{"compound": "Na2LaO6I", "space_group": "R-3, #148", "system": "biaxial ε∥ = +1%, (11-20) plane", "method": "DFT-PBEsol", "lowest optical phonon at the zone centre (negative if imaginary) [cm⁻¹]": 82.79, "mean electronic relative permittivity": 3.731, "long-wavelength refractive index (mean over directions)": 1.932}
{"compound": "strontium copper chromium sulfide SrCuCrS3", "space_group": "Cmcm, #63", "system": "600 K", "method": "DFT-r2SCAN", "frequency below which heat is carried (50%) [cm-1]": 64, "frequency below which heat is carried (90%) [cm-1]": 171}
{"compound": "La-Ag-Zn compound La2Ag5Zn3", "space_group": "Ibam, #72", "method": "DFT-r2SCAN", "mean Bader basin volume (La) [Å³]": 23.5, "mean Bader basin volume (Ag) [Å³]": 22.4, "mean Bader basin volume (Zn) [Å³]": 16.6}
{"compound": "BaYBO4", "space_group": "P21/m, #11", "method": "r2SCAN shifted to the HSE06 gap", "refractive index at 589 nm (perpendicular to the bc plane)": 1.88, "refractive index at 589 nm (along b)": 1.88, "refractive index at 589 nm (along c)": 1.91}